First-principles data

Rb2HgSe2 in Pbam, No. 55 by r²SCAN+rVV10 => static k value 7
Ba[BO(OH)2]2 in C2/m, No. 12 by DFT-r2SCAN => static k value 8
Zn3SeTe2 in Imm2, No. 44 by DFT-PBEsol (remark: doubtful) => static k value 11
hexagonal LiIO3, -1% biaxial strain in the (0001) plane by DFT-PBE => static k value 8 [expt.: unstrained LiIO3 (P63): static permittivity 6.6 (for longitudinal-wave transducer element)]
Lu2(CN2)3 in R-3c, No. 167 by DFT-r2SCAN => static k value 8